First-principles data

crystal & space group & method & result \\
\hline
Mn2 Ni3 Zn1 & P4/mmm & r2SCAN & shear modulus 77.4 GPa; Young's modulus 200 GPa; Poisson ratio 0.29; density 8.02 g/cm³; hydrostatic bulk modulus 158 GPa; universal anisotropy index 2.0 \\
Ga2 Te1 Y5 & I4/mcm & r2SCAN & density 5.56 g/cm³ \\
F8 Sb2 Zn1 & C2/m & r²SCAN+rVV10 & energy above hull 24 meV/atom; cohesive energy 3.82 eV/atom; density 4.93 g/cm³; formation energy with spin-orbit coupling -2.507 eV/atom \\
Mn1 Nb6 Ru5 & Immm & r2SCAN & mean Bader basin volume (Nb) 13.7 Å³; mean Bader basin volume (Mn) 13.4 Å³; mean Bader basin volume (Ru) 18.5 Å³ \\
Ti2S3 & P21/m & r2SCAN & elastic constant (C11) 106 GPa; elastic constant (C12) 27.6 GPa; elastic constant (C13) 53.8 GPa; elastic constant (C22) 162 GPa; elastic constant (C23) 49.6 GPa; elastic constant (C33) 147 GPa \\
Al3 La1 Sc2 & P4/mmm & r2SCAN & formation energy -0.44 eV/atom \\
Pu3 Rb4 Sc1 Se8 & R-3m & r²SCAN+rVV10 & magnetisation 0.36 T \\
Ni2 Pd2 Pt3 & I4mm & EAM (force field) & volume 13.7 Å³/atom \\
Au1 Nb2 & Fmmm & r2SCAN & interband ε2 (0.5 eV) 48; interband ε2 (0.75 eV) 51; interband ε2 (1 eV) 56; interband ε2 (1.25 eV) 44; interband ε2 (1.5 eV) 34; interband ε2 (2 eV) 26 \\
Mo1 Rh2 Zn1 & P4/mmm & r2SCAN & formation energy -0.34 eV/atom \\
2D heterostructure SnO/MoTeSe & - & r²SCAN+rVV10 with HSE06 band edges & electron barrier from the lower sheet into the upper 1.90 eV \\
Cu1 Pt1 Sb2 Sr1 & P4/nmm & r2SCAN & states at the Fermi level 0.28 per eV per atom \\